Calculated properties

simple cubic Bi | PET-MAD-S 1.6 (machine-learned potential) | unit cell volume (1 atom): 34.45 Å³ | volume per atom: 34.45 Å³
TaW₄Mo₄ [I4/mmm] | r²SCAN+rVV10 | unit cell volume: 285.5 Å³ | number of formula units Z: 2 | volume per atom: 15.86 Å³
Cs₂Tl₇I₉ [Fmm2] | DFT-PBE | unit cell volume (72 atoms): 5352 Å³
LiAg3 [I4/mmm] | PET-MAD-S 1.6 (machine-learned potential) | unit cell volume (Z = 2): 133.0 Å³
K₈Sr₈BiV₇O₃₂ [P1] | DFT-r2SCAN | unit cell volume: 885.4 Å³ | number of formula units Z: 1
YAcS₂ [R3̄m] | DFT-r2SCAN | unit cell volume (hexagonal axes): 590.2 Å³ | number of atoms in the cell: 24
KSnP [P6₃mc] | DFT-PBEsol | unit-cell volume (6 atoms): 173.0 Å³
GeS₂ [I4/mcm] | DFT-r2SCAN | volume of the unit cell: 232.7 Å³ | number of formula units Z: 4
RhPtIr₂ [P4/mmm] | DFT-PBEsol | volume of the unit cell (4 atoms): 57.89 Å³
CoHf6Cl15 [Im-3m] | DFT-r2SCAN | cell volume: 1052 Å³ | number of formula units Z: 2
AgYTe₂ [I4̄2d] | PET-OMat-S (machine-learned potential) | cell volume (Z = 4): 602.0 Å³
Zn₃WO₆ [R3] | DFT-r2SCAN | cell volume V (hexagonal axes, 30 atoms): 322.2 Å³ | volume per atom: 10.74 Å³
BaSrHfZrO6 [Pmmm] | MACE-MPA-0 (machine-learned potential) | unit cell volume: 148.1 Å³ | number of formula units Z: 1 | volume per atom: 14.81 Å³
CdBr₂ [Pa3̄] | r²SCAN+rVV10 | cell volume (Z = 4): 320.0 Å³
CaHgO₂ [Cmcm] | r²SCAN0 | unit cell volume: 1657 Å³ | number of formula units Z: 20
Pd₂ZrIn [Fm3̄m] | DFT-r2SCAN | volume of the unit cell: 285.0 Å³ | number of atoms in the cell: 16